r²SCAN gives In7AuBa2 in P4mm a density of states at the Fermi level with spin-orbit coupling of 0.35 per eV per atom.
r2SCAN+rVV10 predicts that PaCeSr2P4 in P2/m has a density of states at the Fermi level with spin-orbit coupling of 0.43 per eV per atom.
r²SCAN gives AuPdCo in P4/nmm a density of states at the Fermi level with spin-orbit coupling of 0.68 per eV per atom.
r²SCAN predicts that BiRhSc4 in P21/m has a density of states at the Fermi level with spin-orbit coupling of 0.67 per eV per atom.
r²SCAN predicts that Sn2InV2 in Cmce has a density of states at the Fermi level with spin-orbit coupling of 0.41 per eV per atom.
r2SCAN+rVV10 predicts that BiPtBa in P-6m2 has a density of states at the Fermi level with spin-orbit coupling of 0.56 per eV per atom.
r2SCAN+rVV10 predicts that SrZnSb2 in Pnma has a density of states at the Fermi level with spin-orbit coupling of 0.05 per eV per atom.
r²SCAN gives AlAu2Mg2 in P4/mbm a density of states at the Fermi level with spin-orbit coupling of 0.32 per eV per atom.